With r²SCAN, we obtain for K2PtH4 [P42/mnm, #136] (remark: without LO-TO splitting) a highest Γ-point phonon frequency of 2082 cm-1.

With PET-OMat-S (machine-learned potential), we obtain for Mn4Rh4BiSb3 [P-43m, #215] (remark: without LO-TO splitting) a highest Γ-point phonon frequency of 204 cm-1.

With r²SCAN, we obtain for SrPtAs2 [P2/m] (remark: without LO-TO splitting) a highest Γ-point phonon frequency of 230 cm-1.

Calculations on AuAl [P-6m2, #187] with HSE12s (remark: without LO-TO splitting) yield a highest Γ-point phonon frequency of 229 cm-1.